Calculated properties

| Crystal | Symmetry | Functional | E_f [eV atom⁻¹] |
|---|---|---|---|
| tetragonal ordered In0.5Ga0.5Te | I4/mcm | GGA-PBEsol | -0.27 |
| ThMgC | P4/nmm | r²SCAN | -0.30 |
| MgSc2Te4 | C2/m | rev-vdW-DF2 | -1.15 |
| cubic Co7Al | Im-3m | r²SCAN | -0.12 |